Q: What does r²SCAN give for RhZn2In [I-4m2]?
A: The mean imaginary part of the interband dielectric function from 800 to 2500 nm is 15.

Q: What does r²SCAN give for Y6N5 [C2/m]?
A: The mean imaginary part of the interband dielectric function from 800 to 2500 nm is 7.7.

Task: estimate the r²SCAN result for monoclinic Cu3LaSi2 [C2/m, No. 12].
Answer: mean imaginary part of the interband dielectric function from 800 to 2500 nm 31

Task: estimate the r²SCAN result for tetragonal SnNi12Hf3 [P4/mmm, No. 123].
Answer: mean imaginary part of the interband dielectric function from 800 to 2500 nm 34

Task: estimate the r²SCAN result for tetragonal ZnPd6Sc [P4/mmm, No. 123].
Answer: mean imaginary part of the interband dielectric function from 800 to 2500 nm 32

Task: estimate the r²SCAN result for hexagonal ZnCu3Zr2 [P63/mmc, No. 194].
Answer: mean imaginary part of the interband dielectric function from 800 to 2500 nm 49

Task: estimate the r²SCAN result for Ni2Zn3In [P6/mmm].
Answer: mean imaginary part of the interband dielectric function from 800 to 2500 nm 15

Task: estimate the r²SCAN result for Zr4IrC2 [Cmcm].
Answer: mean imaginary part of the interband dielectric function from 800 to 2500 nm 42

Q: What does r²SCAN give for tetragonal In5Ru4La9 [I4/mmm, No. 139]?
A: The mean imaginary part of the interband dielectric function from 800 to 2500 nm is 29.

Task: estimate the r²SCAN result for tetragonal AlRu5Hf4 [P4/mmm, No. 123].
Answer: mean imaginary part of the interband dielectric function from 800 to 2500 nm 16

Task: estimate the r²SCAN result for Ca2NiRhGe4 [Amm2].
Answer: mean imaginary part of the interband dielectric function from 800 to 2500 nm 25

Task: estimate the r²SCAN result for orthorhombic Ir2TaMg [Pmmm, No. 47].
Answer: mean imaginary part of the interband dielectric function from 800 to 2500 nm 17

Task: estimate the r²SCAN result for monoclinic ZnAuAg3 [C2/m, No. 12].
Answer: mean imaginary part of the interband dielectric function from 800 to 2500 nm 36

Q: What does r²SCAN give for tetragonal VCo2Si [P4/mmm, No. 123]?
A: The mean imaginary part of the interband dielectric function from 800 to 2500 nm is 30.

Task: estimate the r²SCAN result for tetragonal Al2GaPt9 [P4/mmm, No. 123].
Answer: mean imaginary part of the interband dielectric function from 800 to 2500 nm 21

Q: What does r²SCAN give for monoclinic IrTiP [P21/m, No. 11]?
A: The mean imaginary part of the interband dielectric function from 800 to 2500 nm is 28.

Task: estimate the r²SCAN result for NbPd2Au [Pmmn].
Answer: mean imaginary part of the interband dielectric function from 800 to 2500 nm 25

Task: estimate the r²SCAN result for tetragonal AgMn2Ti3 [P4/mmm, No. 123].
Answer: mean imaginary part of the interband dielectric function from 800 to 2500 nm 36

Q: What does r²SCAN give for rhombohedral TaTiC2 [R-3m, No. 166]?
A: The mean imaginary part of the interband dielectric function from 800 to 2500 nm is 7.7.